DFT results

1. Sc2In2AlN5 in No. 12: r²SCAN unit-cell volume 227.3 Å³, number of formula units Z 2, volume per atom 11.36 Å³
2. Rb3V5O14 in No. 157: r²SCAN unit-cell volume 362.1 Å³, number of formula units Z 1